## trigonal Ga₂In₂N₃As (space group #156), ε_[0001] = -1.6%, uniaxial
PET-OMAD-S (machine-learned potential) results
E_strained − E_unstrained: 2.001 meV atom⁻¹
applied uniaxial stress (σ > 0 for tension): -2.530 GPa

## C54 TiGe₂ (space group #70), ε_[100] = +1%, uniaxial
SevenNet-0 (machine-learned potential) results
E_strained − E_unstrained: 0.371 meV atom⁻¹
applied uniaxial stress (σ > 0 for tension): 0.712 GPa